{"formula": "Co5Ba2Ge4", "sg": "C2/m, monoclinic", "xc": "PET-OMat-S (machine-learned potential)", "volume of the unit cell (22 atoms) [Å³]": 424.0, "volume per atom [Å³]": 19.27}
{"formula": "Ba(BF4)F", "sg": "Pmn21", "xc": "r2SCAN", "unit cell volume (Z = 2) [Å³]": 190.1}
{"formula": "Sc3P2Se", "sg": "P63/mmc, hexagonal", "xc": "r2SCAN", "unit-cell volume (12 atoms) [Å³]": 232.4}
{"formula": "MoSnS4", "sg": "P-6m2, hexagonal", "xc": "rev-vdW-DF2", "cell volume (6 atoms) [Å³]": 119.9}
{"formula": "layered lithium niobite", "xc": "r2SCAN", "unit-cell volume (8 atoms) [Å³]": 76.01}
{"formula": "sodium orthotantalate", "sg": "C2/c, monoclinic", "xc": "r2SCAN", "unit cell volume [Å³]": 381.1, "number of atoms in the cell": 32}
{"formula": "rock-salt hafnium(IV) carbide", "sg": "Fm-3m, cubic", "xc": "PBE", "unit cell volume (8 atoms) [Å³]": 101.1}
{"formula": "Na6Se2O8FCl", "sg": "Fm-3m, cubic", "xc": "SevenNet-l3i5 (machine-learned potential)", "cell volume [Å³]": 1157, "number of atoms in the cell": 72}